We ran r2SCAN on LaNi₂Zn [R3̄m] and found that its mean net atomic charge of La from Bader analysis is 1.36 e, its mean net atomic charge of Ni from Bader analysis is -0.62 e and its mean net atomic charge of Zn from Bader analysis is -0.12 e.
We ran r²SCAN+rVV10 on Tl₃AlCl₆ [Cmc2₁] and found that its mean net atomic charge of Tl from Bader analysis is 0.74 e, its mean net atomic charge of Al from Bader analysis is 2.46 e and its mean net atomic charge of Cl from Bader analysis is -0.78 e.
We ran r²SCAN+rVV10 on BaAgSn2S6 [C2/c] and found that its mean net atomic charge of Ag from Bader analysis is 0.56 e, its mean net atomic charge of Ba from Bader analysis is 1.56 e, its mean net atomic charge of Sn from Bader analysis is 1.63 e and its mean net atomic charge of S from Bader analysis is -0.90 e.
When Pt₃In₂Sb [Cmcm] is calculated with r2SCAN, the mean net atomic charge of Pt from Bader analysis is -0.84 e, the mean net atomic charge of In from Bader analysis is 0.88 e and the mean net atomic charge of Sb from Bader analysis is 0.75 e.
When Cu₆Au₂Ga [C2/m] is calculated with r2SCAN, the mean net atomic charge of Cu from Bader analysis is 0.06 e, the mean net atomic charge of Au from Bader analysis is -0.46 e and the mean net atomic charge of Ga from Bader analysis is 0.55 e.
We ran r2SCAN on Pd₃SnO₆ [Cmmm] and found that its mean net atomic charge of Pd from Bader analysis is 1.16 e, its mean net atomic charge of Sn from Bader analysis is 2.43 e and its mean net atomic charge of O from Bader analysis is -0.98 e.
We ran r2SCAN on BaCuAl [Pnma] and found that its mean net atomic charge of Ba from Bader analysis is 1.17 e, its mean net atomic charge of Cu from Bader analysis is -1.74 e and its mean net atomic charge of Al from Bader analysis is 0.57 e.
When melilite-type Pr₂Be₂GeO₇ is calculated with r2SCAN, the mean net atomic charge of Pr from Bader analysis is 2.26 e, the mean net atomic charge of Be from Bader analysis is 1.76 e, the mean net atomic charge of Ge from Bader analysis is 2.47 e and the mean net atomic charge of O from Bader analysis is -1.50 e.
When La₂IrAgZn₄ [Amm2] is calculated with r2SCAN, the mean net atomic charge of La from Bader analysis is 1.41 e, the mean net atomic charge of Ir from Bader analysis is -1.45 e, the mean net atomic charge of Ag from Bader analysis is -0.79 e and the mean net atomic charge of Zn from Bader analysis is -0.14 e.
When ZrAgZn [P6₃/mmc] is calculated with r2SCAN, the mean net atomic charge of Zr from Bader analysis is 1.19 e, the mean net atomic charge of Ag from Bader analysis is -0.89 e and the mean net atomic charge of Zn from Bader analysis is -0.30 e.
We ran r²SCAN+rVV10 on C26H24Cl2CoN4O8 [P-1] and found that its mean net atomic charge of N from Bader analysis is -1.34 e, its mean net atomic charge of H from Bader analysis is 0.25 e, its mean net atomic charge of Co from Bader analysis is 1.43 e, its mean net atomic charge of C from Bader analysis is 0.33 e, its mean net atomic charge of O from Bader analysis is -1.26 e and its mean net atomic charge of Cl from Bader analysis is -0.26 e.
When Ti₂NiPdCu₂In₂ [P4̄m2] is calculated with r2SCAN, the mean net atomic charge of Ti from Bader analysis is 1.37 e, the mean net atomic charge of Ni from Bader analysis is -0.86 e, the mean net atomic charge of Pd from Bader analysis is -1.13 e, the mean net atomic charge of Cu from Bader analysis is -0.49 e and the mean net atomic charge of In from Bader analysis is 0.11 e.
We ran r2SCAN on La2Ir5B2 [R-3m] and found that its mean net atomic charge of La from Bader analysis is 1.52 e, its mean net atomic charge of Ir from Bader analysis is -0.64 e and its mean net atomic charge of B from Bader analysis is 0.09 e.
When Pt₆Cu₅B [Immm] is calculated with r2SCAN, the mean net atomic charge of Pt from Bader analysis is -0.38 e, the mean net atomic charge of Cu from Bader analysis is 0.38 e and the mean net atomic charge of B from Bader analysis is 0.37 e.
We ran r²SCAN+rVV10 on RbAgSnCl₆ [P3̄1c] and found that its mean net atomic charge of Rb from Bader analysis is 0.89 e, its mean net atomic charge of Ag from Bader analysis is 0.64 e, its mean net atomic charge of Sn from Bader analysis is 2.15 e and its mean net atomic charge of Cl from Bader analysis is -0.61 e.
When ZrSnO4 [I41/a] is calculated with r2SCAN, the mean net atomic charge of Zr from Bader analysis is 2.73 e, the mean net atomic charge of Sn from Bader analysis is 2.55 e and the mean net atomic charge of O from Bader analysis is -1.32 e.